Simulation summary

At the r2SCAN+rVV10 level, Hf1 O6 Sn2 Zr1 (R-3m, No. 166) shows a unit cell volume (hexagonal axes) of 414.9 Å³ and a number of formula units Z of 3. According to r²SCAN, Hf4SnGeN2 (P-6m2) has a unit cell volume (8 atoms) of 127.1 Å³. At the vdW-DF-C09 level, I4 Mo1 O1 (P1, No. 1) shows a unit cell volume of 174.1 Å³ and a number of formula units Z of 1. According to r²SCAN, Cu1 Ti3 (Pm-3n, No. 223) has a unit cell volume (8 atoms) of 123.4 Å³.